Calculated properties

r²SCAN+U+rVV10 run on MoCl₃ (space group P3̄1c) finished: lattice vibrational free energy at 50 K = 36 meV/atom, lattice vibrational free energy at 100 K = 32 meV/atom, lattice vibrational free energy at 200 K = 14 meV/atom, lattice vibrational free energy at 298 K = -13 meV/atom, lattice vibrational free energy at 600 K = -141 meV/atom, lattice vibrational free energy at 1000 K = -369 meV/atom
r²SCAN + spin-orbit coupling run on Y₂Co₃NiP₄ (space group P4̄m2) finished: orbital moment per Ni atom (M ∥ c) = 0.020 μ_B, Ni orbital magnetic moment (spin quantization axis along a) = 0.004 μ_B